DFT results

| Crystal | Space group | experiment | Functional | Remark | Result |
|---|---|---|---|---|---|
| Ag2Sn3I8 | #12 | - | r2SCAN+rVV10 | - | hull distance 20 meV atom⁻¹; cohesive energy 2.61 eV per atom; ρ 5.26 g/cm^3; ΔHf (incl. SOC) -0.406 eV per atom |
| Cs2Zn3O4 | #72 | - | r²SCAN | - | hull distance 0.0 meV atom⁻¹; cohesive energy 3.43 eV per atom; ρ 5.67 g/cm^3 |
| Li2Tl2PuS4 | #12 | - | r²SCAN | - | hull distance 27 meV atom⁻¹; cohesive energy 3.75 eV per atom; ρ 6.30 g/cm^3; ΔHf (incl. SOC) -1.238 eV per atom |
| C7NClF4 | Pca21 | - | r2SCAN+rVV10 | - | hull distance 326 meV atom⁻¹; cohesive energy 5.39 eV per atom; ρ 2.03 g/cm^3 |
| Mg3Ti9O20 | P1 | - | r2SCAN+U | - | hull distance 0.0 meV atom⁻¹; ρ 3.72 g/cm^3 |
| Sc(NH3)Br3 | P-1 | - | r2SCAN+rVV10 | - | hull distance 0.0 meV atom⁻¹; cohesive energy 3.79 eV per atom; ρ 3.28 g/cm^3 |
| K2Zn3SnP4 | #8 | - | r²SCAN | - | hull distance 10 meV atom⁻¹; cohesive energy 2.75 eV per atom; ρ 3.74 g/cm^3; ΔHf (incl. SOC) -0.454 eV per atom |
| Cs3As | #185 | - | r2SCAN+rVV10 | - | hull distance 0.0 meV atom⁻¹; cohesive energy 1.81 eV per atom; ρ 4.33 g/cm^3 |
| AgCuGaF6 | C2/c | - | r²SCAN | - | hull distance 34 meV atom⁻¹; cohesive energy 3.80 eV per atom; ρ 4.82 g/cm^3 |
| KAuCl2 | R-3m | - | r2SCAN+rVV10 | - | hull distance 79 meV atom⁻¹; cohesive energy 3.11 eV per atom; ρ 4.90 g/cm^3; ΔHf (incl. SOC) -1.249 eV per atom |
| Fr5AgPoO2 | #123 | - | r2SCAN+rVV10 | - | hull distance 12 meV atom⁻¹; ρ 6.61 g/cm^3; ΔHf (incl. SOC) -1.027 eV per atom |
| CrCoGe | #62 | - | r²SCAN | - | hull distance 0.0 meV atom⁻¹; cohesive energy 4.16 eV per atom; ρ 7.79 g/cm^3 |
| Sn2(PO4)2(SO4) | #9 | - | r²SCAN | - | hull distance 0.0 meV atom⁻¹; cohesive energy 4.91 eV per atom; ρ 3.68 g/cm^3; ΔHf (incl. SOC) -1.949 eV per atom |
| Ba2CuO3 | #71 | - | r²SCAN | - | hull distance 0.0 meV atom⁻¹; cohesive energy 4.94 eV per atom; ρ 6.28 g/cm^3 |
| BeO | I4/m | BeO (P63mc): cohesive energy = 6.09 eV per atom; BeO (hexagonal, P63mc): density = 3.008 g/cm³ | r²SCAN | - | hull distance 104 meV atom⁻¹; cohesive energy 6.19 eV per atom; ρ 2.61 g/cm^3 |
| Pb2(Se2)(SeH)2 | P1 | - | r2SCAN+rVV10 | - | hull distance 54 meV atom⁻¹; cohesive energy 3.00 eV per atom; ρ 6.11 g/cm^3; ΔHf (incl. SOC) -0.234 eV per atom |
| Ca3GeCl8 | #166 | - | r2SCAN+rVV10 | - | hull distance 43 meV atom⁻¹; cohesive energy 4.07 eV per atom; ρ 2.46 g/cm^3 |
| UV2O6 | #136 | - | r2SCAN+U | - | hull distance 52 meV atom⁻¹; ρ 6.92 g/cm^3 |
| Hf2ON2 | #13 | - | r²SCAN | - | hull distance 96 meV atom⁻¹; cohesive energy 7.40 eV per atom; ρ 10.66 g/cm^3; ΔHf (incl. SOC) -2.370 eV per atom |
| Ba2NdInS5 | #36 | - | r2SCAN+rVV10 | 4f levels left out | hull distance 11 meV atom⁻¹; ρ 4.71 g/cm^3 |
| Cs2(HTe)(SeH) | #6 | - | r2SCAN+rVV10 | - | hull distance 61 meV atom⁻¹; cohesive energy 2.66 eV per atom; ρ 3.75 g/cm^3; ΔHf (incl. SOC) -0.751 eV per atom |
| C12H10Co2O11S2 | #15 | - | r2SCAN+rVV10 | - | hull distance 159 meV atom⁻¹; cohesive energy 5.09 eV per atom; ρ 2.26 g/cm^3 |
| K2Mo2O5(SeO3)2 | #62 | - | r²SCAN | - | hull distance 0.0 meV atom⁻¹; cohesive energy 4.64 eV per atom; ρ 3.92 g/cm^3 |
| CaTi3O(PO4)3 | #11 | - | r2SCAN+U | - | hull distance 12 meV atom⁻¹; ρ 3.24 g/cm^3 |
| Rb2KCdCl5 | Immm | - | r2SCAN+rVV10 | - | hull distance 68 meV atom⁻¹; cohesive energy 3.14 eV per atom; ρ 2.91 g/cm^3 |
| RbHo(SeO4)2 | #147 | - | r²SCAN | 4f levels left out | hull distance 0.0 meV atom⁻¹; ρ 4.20 g/cm^3 |
| Mo2O3(PO4)2 | #11 | - | r²SCAN | - | hull distance 9 meV atom⁻¹; cohesive energy 5.46 eV per atom; ρ 3.57 g/cm^3 |
| InSb3S6 | #11 | - | r2SCAN+rVV10 | - | hull distance 104 meV atom⁻¹; cohesive energy 3.28 eV per atom; ρ 4.04 g/cm^3; ΔHf (incl. SOC) -0.327 eV per atom |
| Sr(SH)Br | P63mc | - | r2SCAN+rVV10 | - | hull distance 38 meV atom⁻¹; cohesive energy 3.77 eV per atom; ρ 3.22 g/cm^3 |
| CdPdF6 | #148 | density = 5.16 g/cm³ (LiSbF6 type, X-ray) | r²SCAN | - | hull distance 0.0 meV atom⁻¹; cohesive energy 3.17 eV per atom; ρ 5.12 g/cm^3 |
| C5H22B11NSn | P-1 | - | r2SCAN+rVV10 | - | hull distance 126 meV atom⁻¹; cohesive energy 4.33 eV per atom; ρ 1.58 g/cm^3; ΔHf (incl. SOC) -0.138 eV per atom |
| ordered Ge0.5Si0.5 | #4 | - | r²SCAN | - | hull distance 8 meV atom⁻¹; cohesive energy 4.27 eV per atom; ρ 3.91 g/cm^3 |